PBEsol+DMFT gives Co₂Ag₃Cu₃ [C2/m] a Sommerfeld constant of 111.44 mJ/(mol K²).

PBEsol+DMFT gives Sc₂Co [I4/mcm] a Sommerfeld constant of 9.348 mJ/(mol K²).

PBEsol+DMFT gives a slab model of the (010) surface of TiPt₂ (around 8 angstroms thick, outermost platinum swapped out for nickel) a Sommerfeld constant of 14.514 mJ/(mol K²).

PBEsol+DMFT gives V₇Ir [I4/mmm] a Sommerfeld constant of 21.904 mJ/(mol K²).